Ag2 Ca4 Ga1 [R-3m] by r2SCAN => real dielectric function ε1(633 nm) -11, ε″(633 nm) 7.1
Nd1 S6 Y3 [P2_1/m] by r2SCAN => cv at 298 K 0.381 kJ/(kg K)
Al1 B1 Cu2 Se4 [I-4] by r2SCAN => volume per atom 19.3 Å³ per atom
Al1 Ga2 Ir1 [Cmcm], 193Ir Mössbauer spectrum by r2SCAN => isomer shift (IS) at the Ir site relative to Ir metal 0.25 mm/s
Br6 Cl2 Pb1 Sr3 [C2/m] by r²SCAN+rVV10 => energy above the convex hull 86 meV per atom, cohesive energy 3.84 eV/atom, density 4.00 g/cm³, DFT+SOC formation energy -2.115 eV/atom
cubic BAs [F-43m], O on As's site by r²SCAN with HSE06 band edges => relaxation energy E_rel (hole capture, initial charge -1) 0.14 eV, ⟨ħω⟩ (h⁺ capture, initial q = -1) 54 meV, lower-bound Huang-Rhys factor for capture of a hole by the defect with charge -1 2.7, PL band width W(300 K) for hole capture by the -1 state 0.23 eV
Ba1 Mo1 Se3 [P6_3/mmc] by MS1 => volume per atom 26.5 Å³ per atom
Cu2 Se5 Te2 [C2/m] by r²SCAN+SOC (remark: The undoped crystal's own electrons and holes change the coefficient by 10 μV/K or more up to 10²¹ per cm³ at 300 K, up to 10²¹ at 600 K and up to 10²¹ at 900 K, and the second set's often at heavier doping and lower temperature too. Those values hang on the overlap, and on giving electrons and holes the same relaxation time. r2SCAN can close a real gap) => σ/τ (undoped, best-conducting axis, 300 K) 30 ×10¹⁸ per Ω m s, σ/τ (undoped, best-conducting axis, 600 K) 40 ×10¹⁸ per Ω m s, σ/τ (undoped, best-conducting axis, 900 K) 50 ×10¹⁸ per Ω m s, undoped σ/τ along the second-best conducting axis at 300 K 19 ×10¹⁸ per Ω m s, undoped σ/τ along the second-best conducting axis at 600 K 25 ×10¹⁸ per Ω m s, undoped σ/τ along the second-best conducting axis at 900 K 30 ×10¹⁸ per Ω m s
Eu1 I3 Tl1 [Cmcm] by r²SCAN+rVV10 => volume per atom 41.2 Å³ per atom
γ-Si3N4 [Fd-3m], titanium dopant on a silicon site, site 8a at 0.12 0.12 0.12 by HSE06 => (0/-) CTL above the VBM 3.88 eV, (0/-) CTL below the CBM 0.87 eV
Hf1 Sb1 Sc1 [I4/mmm] by r2SCAN => volume per atom 22.7 Å³ per atom
black orthorhombic CsPbI3 by r²SCAN shifted to the HSE06 gap+SOC => calculated absorption onset relative to the band gap 0.20 eV, direct-transition absorption onset at α = 10 × 10⁴ cm⁻¹ 2.16 eV, optical absorption coefficient for vertical transitions at a wavelength of 589 nm 7.1 per μm, theoretical maximum power conversion efficiency of a 0.5 μm thick solar cell from direct absorption 27.9 %
As12 Ca1 Ru4 [Im-3] by r2SCAN => arsenic electric field gradient (EFG) asymmetry parameter 0.54, magnitude of the As quadrupole coupling constant 100 MHz, highest nuclear quadrupole resonance frequency of arsenic 52.6 MHz
K7 O6 Ta1 [R3] by PBEsol => electron effective mass m* 0.52 m_0
Ga1 Rh2 Ti1 [I4/mmm] by r2SCAN => lightness (L*) 76, colour parameter a* 0.00, color parameter b* -1, chroma (C*ab) 1
Fe3 Ga1 Si2 [P6/mmm] by r²SCAN, with independent particles => extinction coefficient k of the film at 365 nm 2.00, n_film(365 nm) 2.54
C1 F1 La1 [C2/m], (010) face, outermost layer C1 F1 La1, subsurface C1 F1 La1 by r2SCAN => specific surface energy 1.01 J/m²
Hg4MgS4Se [R3m] by PBEsol => elastic stiffness constant C44 13.20 GPa, ν_VRH 0.376, polycrystalline P-wave velocity 3.405 km/s, shear sound speed (polycrystalline) 1.520 km/s, θD from elastic constants 173.5 K
C10H10ClN3O2S [Cc] by r²SCAN+rVV10 => Vzz at the S nucleus 2.33 ×10²¹ V/m², sulfur electric field gradient (EFG) asymmetry parameter 0.82, magnitude of the S quadrupole coupling constant 3.91 MHz, highest nuclear quadrupole resonance frequency of sulfur 2.16 MHz, Vzz at the Cl nucleus 38.5 ×10²¹ V/m², chlorine electric field gradient (EFG) asymmetry parameter 0.14
Ca4 P4 Si1 [P4_2/nmc] by r2SCAN => √⟨u_c²⟩ of Ca at 298 K 0.103 Å, root-mean-square displacement of calcium perpendicular to the c axis at 298 K 0.095 Å, √⟨u_c²⟩ of Si at 298 K 0.078 Å, root-mean-square displacement of silicon perpendicular to the c axis at 298 K 0.081 Å, √⟨u_c²⟩ of P at 298 K 0.096 Å, root-mean-square displacement of phosphorus perpendicular to the c axis at 298 K 0.087 Å
La1 Mn1 N2 [Pmmn], at 300 K by r2SCAN => intragranular κ_lat along the a axis (grain size 100 nm) 5.0 W/(m·K), b-axis κph within one 100 nm crystallite 8.2 W/(m·K), intragranular κ_lat along the c axis (grain size 100 nm) 3.1 W/(m·K)
TlBiS2(10-14) [R-3m] deposited on RbAu(110) [Pm-3m] by r²SCAN+rVV10 => interfacial work of separation 0.591 J/m², minimum atom–atom distance between film and substrate 2.92 Å, interfacial dipole shift 1.02 eV
ZnSiN2(010) [Pna2_1] deposited on GeAsSe(001) [Pnna], lattice match 2 by r²SCAN+rVV10 => interfacial work of separation 0.662 J/m², minimum atom–atom distance between film and substrate 2.55 Å, interfacial dipole shift 1.01 eV
Al1 Se3 Y1 [Cm] by r²SCAN+SOC => valence-band spin splitting Δv 0.00 meV, coefficient α of the SOC-induced valence-band spin splitting 0.06 eV Å, magnitude of the conduction-band spin splitting 3 meV
Ir1 Rh2 Zn8 [Immm] by r2SCAN => ratio of absorption cross-section to particle volume for a small sphere suspended in water at wavelengths of 400 to 700 nm 19 μm²/μm³, ratio of absorption cross-section to particle volume for a small sphere suspended in water at wavelengths of 700 to 1350 nm 5.4 μm²/μm³
Be1 Mg1 Te2 [I-42d] by r²SCANh => formation enthalpy -0.77 eV/atom
Rh5 Ru1 Zr6 [Cmmm] by r2SCAN => real dielectric function ε1(633 nm) -1.6, ε″(633 nm) 12
TlAg3S2 [Pbcn] by r2SCAN => electron effective mass along the a axis 0.29 m_0, conduction-band effective mass along b 0.30 m_0, me*[001] 0.52 m_0
C14H16Cl2N2O6 [P-1], at 0.5 GPa by r²SCAN+D3(BJ) => distance from hydrogen to the furthest atom in its first coordination sphere 1.092 Å, ΔV/V0 -3.582 %
LaInAl [Pnma] by r2SCAN => 5d-projected electron count per La site in the occupied bands 2.2, normalized first moment of the occupied La 5d projected density of states about EF -1.77 eV, 4f-projected electron count per La site in the occupied bands 0.1, normalized first moment of the occupied La 4f projected density of states about EF -1.40 eV, 5s-projected electron count per In site in the occupied bands 1.0, normalized first moment of the occupied In 5s projected density of states about EF -5.94 eV
Cd1 Rb2 Sn1 Te4 [I-42m] by r²SCAN+rVV10 shifted to the HSE06 gap => refractive index extrapolated to infinite wavelength 2.60, electronic part of the relative permittivity (εel) 6.75, 589 nm refractive index 3.04, long-wavelength Δn 0.294, optical birefringence at 589 nm 0.401, direct-transition absorption onset at α = 1 × 10⁴ cm⁻¹ 2.23 eV
PtIrTe4 [P2/m] by r²SCAN+rVV10 => calculated E_gap with SO coupling 0.00 eV